Calculations on K2TiO3 (potassium titanium oxide) [Cmcm, No. 63] with r2SCAN+rVV10 yield a cell volume V (24 atoms) of 373.7 Å³ and a volume per atom of 15.57 Å³.
Calculations on LaMg3 [Fm-3m] with SCAN yield a cell volume V of 421.0 Å³, a number of formula units Z of 4 and a volume per atom of 26.31 Å³.
Calculations on HgMg3Se3Te [Pm, No. 6] with PET-OMAD-S (machine-learned potential) yield a cell volume V of 226.4 Å³ and a number of formula units Z of 1.
With LAK, we obtain for WMo3 [P4/mmm] a cell volume V of 65.11 Å³ and a number of formula units Z of 1.
With PET-OMAD-S (machine-learned potential), we obtain for Cd2STe [P4/mmm] a cell volume V (4 atoms) of 94.59 Å³.
Calculations on CuIn4AlS8 [P-42m] with DFT (r2SCAN) yield a cell volume V of 338.9 Å³ and a number of formula units Z of 1.
With DFT (r2SCAN), we obtain for Ca2LaNbO6 (calcium lanthanum niobium oxide) [Pc, No. 7] a cell volume V of 272.6 Å³, a number of formula units Z of 2 and a volume per atom of 13.63 Å³.
With PET-OMAD-S (machine-learned potential), we obtain for intermetallic Sr3Ca4 [Cm, No. 8] a cell volume V of 630.6 Å³ and a number of formula units Z of 2.